DFT results

| compound | symmetry | functional | result |
|---|---|---|---|
| Au4Ag3Mg2 | #12 | r²SCAN | distance to the convex hull 14 meV atom⁻¹; atomization energy per atom 3.17 eV per atom; density of states at the Fermi energy 0.24 per eV per atom; γ_band 5.04 mJ/(mol K²); mass per unit volume 12.36 g/cc; formation enthalpy with spin-orbit coupling -0.313 eV per atom |
| GaV4C2 | #63 | r²SCAN | distance to the convex hull 51 meV atom⁻¹; atomization energy per atom 5.78 eV per atom; density of states at the Fermi energy 0.55 per eV per atom; γ_band 9.10 mJ/(mol K²); mass per unit volume 6.31 g/cc |
| In11Sr28 | #44 | r²SCAN | distance to the convex hull 0.0 meV atom⁻¹; atomization energy per atom 2.35 eV per atom; density of states at the Fermi energy 0.23 per eV per atom; γ_band 21.5 mJ/(mol K²); mass per unit volume 3.83 g/cc |
| Pt3Pd12Ir | #123 | r²SCAN | distance to the convex hull 42 meV atom⁻¹; atomization energy per atom 4.56 eV per atom; density of states at the Fermi energy 1.52 per eV per atom; γ_band 57.3 mJ/(mol K²); mass per unit volume 14.3 g/cc; formation enthalpy with spin-orbit coupling 0.011 eV per atom |